At the LAK level, MoTaV2Ge2 in P4mm shows a unit cell volume of 92.31 Å³ and a number of formula units Z of 1.
At the PET-OMAD-S (machine-learned potential) level, Ba2AuAs in Fm-3m shows a unit cell volume of 486.8 Å³ and a number of atoms in the cell of 16.
According to SevenNet-0 (machine-learned potential), SnGeSiO$_{6}$ in P2, no. 3 has a volume of the conventional unit cell (Z = 1) of 158.4 Å³.
According to DFT (LDA), orthorhombic Ta2WCN2 in Amm2 has a unit cell volume (Z = 2) of 132.1 Å³ and a volume per atom of 11.01 Å³.
At the AM05 level, B2 LaHg shows a unit-cell volume of 56.24 Å³ and a number of formula units Z of 1.
At the DFT-HSE06 level, the lead ruthenium bismuth oxide Pb$_{2}$RuBiO$_{6}$ in P2$_{1}$/c, no. 14 (remark: not the ground state) shows a conventional cell volume (20 atoms) of 290.5 Å³.
At the DFT-PBEsol level, the lanthanum ruthenium telluride La$_{6}$RuTe$_{5}$ in C2/m, no. 12 shows a unit-cell volume (Z = 2) of 762.5 Å³.
According to PET-OMAD-S (machine-learned potential), Y2GaTe in R-3m has a cell volume (hexagonal axes, 12 atoms) of 317.1 Å³ and a volume per atom of 26.42 Å³.